First-principles data

r2SCAN+U run on Ba4Mn3AmO12 [R-3m] finished: conventional cell volume (hexagonal axes, 60 atoms) = 835.2 Å³
r2SCAN+D3(BJ) run on TaPt2SSe5 [P3m1] finished: volume of the unit cell (Z = 1) = 193.0 Å³
DFT (LDA) run on PdGe [P213] finished: volume of the conventional unit cell (Z = 4) = 121.1 Å³
DFT-PBEsol run on Zr3SiN [Cmcm] finished: volume of the conventional unit cell = 324.0 Å³, number of atoms in the cell = 20
DFT-PBEsol run on Y3MoO6 [R-3] (remark: doubtful: a missing or small moment may come from starting with too little spin, or none) finished: unit cell volume (hexagonal axes, Z = 6) = 773.4 Å³
PET-OMat-S (machine-learned potential) run on Y2NAs [P3m1] finished: volume of the unit cell (Z = 1) = 99.34 Å³
PBE+D3(BJ) run on InTe [R3m] finished: unit cell volume (hexagonal axes, Z = 6) = 422.1 Å³
DFT-r2SCAN run on ScZr2Ir [Immm] finished: volume of the unit cell = 162.8 Å³, number of atoms in the cell = 8
DFT-PBEsol run on Au2In6Bi [P-3m1] finished: unit cell volume (Z = 2) = 471.0 Å³
r2SCAN+rVV10 run on 4Hb-TaS2 [P63/mmc] finished: cell volume = 232.1 Å³, number of atoms in the cell = 12, volume per atom = 19.34 Å³
DFT-PBEsol run on LaScO3 [P3m1] finished: unit cell volume = 201.6 Å³, number of atoms in the cell = 15
DFT-PBE run on B2 FeCo [Pm-3m] finished: unit cell volume (Z = 1) = 23.12 Å³
DFT-r2SCAN run on MnFeAl12 [Amm2] finished: volume of the conventional unit cell = 416.1 Å³, number of atoms in the cell = 28
PBE+U run on schreibersite (Fe3P) finished: unit-cell volume (Z = 8) = 432.0 Å³
r2SCAN+D3(BJ) run on Sn3PtS8 [P-3m1] finished: cell volume (12 atoms) = 262.2 Å³
DFT-r2SCAN run on ScCo3Zn9 [C2/m] finished: unit cell volume = 359.6 Å³, number of formula units Z = 2